At the vdW-DF2 level, orthorhombic Ir2NiCoAl4 (Cmmm) shows a volume of the conventional unit cell of 216.1 Å³, a number of formula units Z of 2 and a volume per atom of 13.51 Å³.
According to GGA-PBEsol, orthorhombic MoCo5 (Cmmm) has a volume of the conventional unit cell of 130.3 Å³ and a number of atoms in the cell of 12.